Computed values

PBEsol+D3(BJ) run on zinc-blende carborundum, -3.6% (001) biaxial strain, out-of-plane dimension fixed finished: hole effective mass (harmonic mean over directions) = 0.538 m_e; vs experiment: unstrained SiC (3C, F-43m): hole mass 0.45 m_e
PBE run on trigonal SrMg2N2 [P-3m1], +1.6% isotropic strain within the (0001) plane finished: hole effective mass (harmonic mean over directions) = 0.360 m_e, average of the two in-plane principal stresses (tension taken as positive) = 2.970 GPa
PBEsol run on defect chalcopyrite mercury gallium telluride [I-4] finished: hole effective mass (harmonic mean over directions) = 0.145 m_e, G_VRH = 17.69 GPa, Young's modulus E in the Hill approximation = 44.57 GPa, elastic stiffness constant C11 = 45.26 GPa, elastic stiffness constant C12 = 19.51 GPa
PBEsol+D3(BJ) run on β-trilithium antimonide, +0.8% isotropic strain within the (001) plane finished: hole effective mass (harmonic mean over directions) = 0.264 m_e, strain energy per atom = 0.433 meV atom⁻¹, average of the two in-plane principal stresses (tension taken as positive) = 0.505 GPa